Simulation summary

DFT (PBEsol) gives RhCo$_{2}$Pt in #119 a unit-cell volume (Z = 2) of 100.7 Å³ and a volume per atom of 12.58 Å³.
SevenNet-l3i5 (machine-learned potential) gives NbWMo in #107 a cell volume V of 99.89 Å³ and a number of atoms in the cell of 6.
r2SCAN meta-GGA predicts that Mg$_{6}$GeN$_{2}$Se in #225 has a unit cell volume of 603.6 Å³ and a number of atoms in the cell of 40.
PBEsol+D3 predicts that Ga$_{2}$AsSb in #156 has a volume of the conventional unit cell of 102.7 Å³ and a number of formula units Z of 1.
MACE-MPA-0 (machine-learned potential) gives Cs2AgPCl6 in Fm-3m a unit-cell volume (Z = 4) of 1155 Å³ and a volume per atom of 28.88 Å³.
PET-MAD-S 1.6 (machine-learned potential) gives C40 TaSi2 in P6422 a unit cell volume of 128.0 Å³ and a number of formula units Z of 3.
HSE06 hybrid DFT gives AgGa$_{2}$AsSe$_{2}$ in #119 a unit cell volume of 292.7 Å³ and a number of formula units Z of 2.
r2SCAN meta-GGA predicts that Ti10Si6C in P-31m has a volume of the unit cell of 246.3 Å³, a number of formula units Z of 1 and a volume per atom of 14.49 Å³.
MACE-MPA-0 (machine-learned potential) gives LaBiIn$_{2}$O$_{6}$ in #31 a cell volume V (Z = 2) of 285.9 Å³ and a volume per atom of 14.29 Å³.
r2SCAN+rVV10 predicts that Pu$_{2}$OBr$_{8}$ in #71 has a unit-cell volume (Z = 2) of 786.5 Å³.
r2SCAN meta-GGA predicts that Ti2Ag in I4/mmm has a volume of the conventional unit cell of 102.5 Å³ and a number of atoms in the cell of 6.
SevenNet-l3i5 (machine-learned potential) gives TiCo$_{2}$ in #141 a unit-cell volume (24 atoms) of 293.3 Å³.
r2SCAN meta-GGA gives polar orthorhombic zirconia a unit cell volume of 136.8 Å³ and a number of atoms in the cell of 12.
r2SCAN+rVV10 gives Cd(CH$_{4}$N$_{2}$S)$_{2}$(SCN)$_{2}$·2H$_{2}$O in #2 a unit cell volume of 336.7 Å³, a number of atoms in the cell of 29 and a volume per atom of 11.61 Å³.
r2SCAN meta-GGA predicts that NaLaZr$_{2}$O$_{6}$ in #44 has a conventional cell volume (20 atoms) of 270.4 Å³.
SevenNet-l3i5 (machine-learned potential) gives rhombohedral perovskite potassium niobate a unit cell volume (hexagonal axes, Z = 3) of 205.3 Å³ and a volume per atom of 13.68 Å³.
HSE06 hybrid DFT predicts that RhPt$_{2}$Ga$_{2}$ in #164 has a volume of the unit cell of 76.91 Å³ and a number of formula units Z of 1.
DFT (PBEsol) gives cadmium sulfide in #186 a cell volume V (Z = 8) of 393.7 Å³ and a volume per atom of 24.61 Å³.
DFT (PBEsol) gives AgCu2In in F-43m a volume of the conventional unit cell of 242.5 Å³ and a number of atoms in the cell of 16.
r2SCAN meta-GGA predicts that Cs$_{2}$KCdF$_{6}$ in #225 has a unit cell volume of 802.0 Å³ and a number of atoms in the cell of 40.
PBEsol0 gives CuIn$_{2}$SbSe$_{2}$ in #119 a unit-cell volume (12 atoms) of 324.1 Å³.
SevenNet-l3i5 (machine-learned potential) predicts that MoSn$_{2}$ in #180 (remark: doubtful: it relaxed to a cell whose proportions differ from the given one's by over 8%) has a unit cell volume of 181.2 Å³ and a number of atoms in the cell of 9.
r2SCAN meta-GGA gives ZrIn3 in I4/mmm a unit cell volume (8 atoms) of 179.2 Å³.
r2SCAN meta-GGA predicts that Ca$_{2}$PdRh$_{3}$Ge$_{2}$P$_{2}$ in #5 has a unit cell volume (Z = 2) of 339.1 Å³.